With r2SCAN+rVV10, we obtain for the (001) surface of SrCl2·2H2O (C2/c) (ending in H over O and H, from the bulk band edges) a surface electron affinity of 1.54 eV. With HSE06, we obtain for the (110) surface plane of GdLa15O24 (No. 5) (top layer O, then LaO, from the bulk band edges) a surface electron affinity of 0.21 eV.